Task: estimate the r²SCAN+rVV10 result for AlSiCN (space group P3m1).
Answer: net moment per formula unit 0.00 μB

Q: What does HSE06 give for Hf2GeAsS4 (space group P-3m1)?
A: The net moment per formula unit is 0.00 μB.

Q: What does r²SCAN+U give for Ca2CrWO6 (space group P-1)?
A: The net magnetic moment is 0.00 μB/formula unit.

Task: estimate the PBEsol result for scandium gadolinium oxide (ScGdO3) (space group P3m1) (remark: another spin order may be lower).
Answer: net magnetic moment 7.0 μB/formula unit

Task: estimate the SOGGA result for the Mg-Ti-Al compound Mg5TiAl2 (space group C222) (remark: another spin order may be lower).
Answer: magnetic moment 0.93 μB per formula unit

Q: What does r²SCAN+rVV10 give for YSI (space group Pmmn)?
A: The magnetic moment per formula unit is 0.00 μB.

Q: What does r²SCAN give for vanadium manganese oxide (V3Mn9O16) (space group C2) (remark: another spin order may be lower)?
A: The net magnetic moment is 2.69 μB/formula unit.

Task: estimate the r²SCAN result for KCaGaNF (space group P4/nmm).
Answer: total magnetic moment per formula unit 0.00 μB

Task: estimate the vdW-DF-cx result for vanadium cobalt nickel silicide (V2CoNi2Si4) (space group P3m1) (remark: another spin order may be lower).
Answer: total spin moment 1.40 μB/formula unit

Q: What does HSE06 give for lanthanum bismuth oxide (La6Bi8O21) (space group C2/m)?
A: The total spin moment per formula unit is 0.00 μB.

Q: What does r²SCAN give for Sr3(BO3)P (space group P63/mmc)?
A: The total magnetic moment per formula unit is 0.00 μB.

Task: estimate the r²SCAN+rVV10 result for hafnium tritelluride (space group P21/m).
Answer: magnetic moment 0.00 μB/formula unit